Compound & Space group & Method & Cell volume (Z = 2) [Å³] \\
\hline
Ti6C3ON2 & C2/m & r2SCAN & 236.4 \\